Simulation summary

tetragonal BiOCl in P4/nmm by PBE+D3(BJ) -> volume of the conventional unit cell 112.2 Å³, number of formula units Z 2
monoclinic Y2O3 by r2SCAN -> volume of the conventional unit cell 412.8 Å³, number of atoms in the cell 30
Ta3TiC4 in P4/mmm by PBEsol -> volume of the conventional unit cell 85.72 Å³, number of atoms in the cell 8, volume per atom 10.71 Å³
SrClI in P4/nmm by LDA -> volume of the conventional unit cell 174.9 Å³, number of formula units Z 2
ordered Sn0.5Ge0.5O2 in I-4m2 by SevenNet-l3i5+D3(BJ) (machine-learned potential) -> volume of the conventional unit cell 148.7 Å³, number of atoms in the cell 12
K3NbO8 in I-42m by PBEsol -> volume of the conventional unit cell (24 atoms) 358.3 Å³
In2AlGaS6 in P1 by MACE-MPA-0 (machine-learned potential) -> volume of the conventional unit cell 254.8 Å³, number of formula units Z 1, volume per atom 25.48 Å³
rhombohedral Bi2Se3 in R-3m by PBE+D3 -> volume of the conventional unit cell (hexagonal axes, 15 atoms) 439.7 Å³
bcc Sb by r2SCAN -> volume of the conventional unit cell 53.70 Å³, number of atoms in the cell 2, volume per atom 26.85 Å³
Ca2Zn3Si in R-3m by HSE06 -> volume of the conventional unit cell (hexagonal axes, 18 atoms) 357.0 Å³
Co2PdNi2 in R-3m by SevenNet-l3i5 (machine-learned potential) -> volume of the conventional unit cell (hexagonal axes, 15 atoms) 177.1 Å³
ZrGeSi in Cmcm by r2SCAN -> volume of the conventional unit cell (12 atoms) 210.1 Å³, volume per atom 17.51 Å³
MoRu5 in Cmmm by PBEsol -> volume of the conventional unit cell (12 atoms) 164.3 Å³
CdVPd2 in P4/mmm by mBEEF -> volume of the conventional unit cell 61.25 Å³, number of atoms in the cell 4
CrCl3 in P3212 by rev-vdW-DF2 -> volume of the conventional unit cell (Z = 6) 565.2 Å³
Al5P3As2 in I-4m2 by GFN1-xTB (tight binding) -> volume of the conventional unit cell (20 atoms) 429.2 Å³
Al2GaPAs2 in Imm2 by rev-vdW-DF2 -> volume of the conventional unit cell 271.6 Å³, number of formula units Z 2, volume per atom 22.64 Å³
Sc2Ge2O5 in P-3m1 by LDA -> volume of the conventional unit cell (Z = 1) 111.4 Å³
MnFe2Si3 in Cmmm by r2SCAN -> volume of the conventional unit cell (12 atoms) 158.5 Å³
MoZr5N5 in C2/m by r2SCAN -> volume of the conventional unit cell 281.4 Å³, number of atoms in the cell 22
Au2Te2S in C2/m by N12 -> volume of the conventional unit cell 559.0 Å³, number of formula units Z 4
Nb6FePd in Pm-3 by BEEF-vdW -> volume of the conventional unit cell 135.9 Å³, number of formula units Z 1
ScAuO2 in P63/mmc by PET-MAD-S 1.6 (machine-learned potential) -> volume of the conventional unit cell (8 atoms) 110.9 Å³, volume per atom 13.86 Å³
SrCa4Ag2 in P2_1/m by r2SCAN -> volume of the conventional unit cell (Z = 2) 482.6 Å³
CdHg3S4 in P-43m by PBE -> volume of the conventional unit cell 214.2 Å³, number of formula units Z 1
ordered Sn0.5Ge0.5 in Pmna by PET-MAD-S 1.6 (machine-learned potential) -> volume of the conventional unit cell 231.2 Å³, number of atoms in the cell 8, volume per atom 28.90 Å³
Y2Pd5Si2 in P4/mmm by MACE-MPA-0 (machine-learned potential) -> volume of the conventional unit cell (9 atoms) 156.7 Å³
SrZrSi2O7 in P21/c by r2SCAN -> volume of the conventional unit cell (Z = 4) 589.2 Å³, volume per atom 13.39 Å³
CdPbSeTe in P3m1 by PBE -> volume of the conventional unit cell 150.4 Å³, number of formula units Z 1
Al5N4P in Imm2 by PBEsol -> volume of the conventional unit cell (Z = 2) 238.6 Å³, volume per atom 11.93 Å³
ZnSnO3 in C2/m by SevenNet-l3i5 (machine-learned potential) -> volume of the conventional unit cell 285.7 Å³, number of atoms in the cell 20, volume per atom 14.29 Å³
Ba2SnGe in Amm2 by MACE-MPA-0 (machine-learned potential) -> volume of the conventional unit cell 293.6 Å³, number of formula units Z 2